## BaMg3SiN4 (I4_1/a)
DFT (r2SCAN) results
unit cell volume (144 atoms): 1878 Å³
volume per atom: 13.04 Å³

## Ag2ZnRuO4 (C2/m)
DFT (r2SCAN) results
unit cell volume (16 atoms): 204.2 Å³

## C2N2SF2 (P2_1/m)
r2SCAN+D4 results
unit cell volume (Z = 2): 232.3 Å³
volume per atom: 16.59 Å³

## ErNiGa2 (Cmcm)
DFT (r2SCAN) results
unit cell volume (16 atoms): 265.8 Å³

## MnRe2FeB4 (Pm)
DFT-PBEsol results
unit cell volume: 71.50 Å³
number of formula units Z: 1

## ZrMnGaC (P-6m2)
DFT-PBEsol results
unit cell volume: 108.0 Å³
number of formula units Z: 2

## Ga2AlPAs2 (P3m1)
GFN1-xTB (tight binding) results
unit cell volume: 136.6 Å³
number of formula units Z: 1

## NbRhIr (Pnma)
DFT (r2SCAN) results
unit cell volume (12 atoms): 181.8 Å³